Simulation summary

| Formula | Symmetry | measured | Theory | Result |
|---|---|---|---|---|
| Ag₃IrNiPt₂ | Cm | - | SevenNet-l3i5 (machine-learned potential) | min. optical phonon freq. at Γ (imag. as negative) 45.70 cm^-1 |
| B₂Ti | I4₁/amd | B2Ti (P6/mmm): formation enthalpy -323.8 kJ/mol (298 K) | LAK | heat of formation -1.1 eV/atom |